Calculated properties

compound  symmetry  functional  result
Mg2PtAg  Cmmm  PET-MAD-S 1.6 (machine-learned potential)  unit-cell volume (Z = 2) 132.2 Å³
Nb1 O10 Ta3  Pm  PET-MAD-S 1.6 (machine-learned potential)  unit cell volume (14 atoms) 193.8 Å³
Cd3 Hg1 Te4  Pmn21  r2SCAN+rVV10  unit cell volume 555.4 Å³; number of formula units Z 2
Ba1 Er1 O8 P2  P-3m1  DFT-r2SCAN  conventional cell volume (Z = 1) 189.7 Å³
barium indate  P4/mmm  SCAN+rVV10  unit cell volume 146.4 Å³; number of atoms in the cell 9; volume per atom 16.27 Å³
La1 Sc1  P4/mmm  DFT-PBEsol  unit cell volume (2 atoms) 57.58 Å³
Co4 Li1 Mn3 O12  Im-3  PBE+U  cell volume 384.0 Å³; number of formula units Z 2
Al1 Ga4 P3 Sb2  R3m  DFT-r2SCAN  unit cell volume (hexagonal axes, 30 atoms) 707.3 Å³
Cd1 F6 Pd1  R-3  DFT-PBEsol  volume of the unit cell (hexagonal axes, Z = 3) 326.9 Å³
rooseveltite (bismuth arsenate)  -  DFT-PBEsol  cell volume V (24 atoms) 322.9 Å³
AlIn3P3Sb  Pm  DFT-PBEsol  cell volume 208.2 Å³; number of formula units Z 1
BeMo2O4  Ima2  r2SCAN+U  volume of the conventional unit cell (28 atoms) 284.5 Å³
HfSiO4  Cmc21  MACE-MPA-0+D3(BJ) (machine-learned potential)  unit cell volume 558.8 Å³; number of formula units Z 4; volume per atom 23.28 Å³
Ba1 Pd1 Sn2  C2/c  PET-MAD-S 1.6 (machine-learned potential)  conventional cell volume 447.7 Å³; number of formula units Z 4
Al1 Ni3 Y4  Pmm2  DFT-r2SCAN  unit-cell volume (8 atoms) 170.0 Å³; volume per atom 21.25 Å³
YSn  P21/m  DFT-r2SCAN  cell volume 110.2 Å³; number of formula units Z 2; volume per atom 27.55 Å³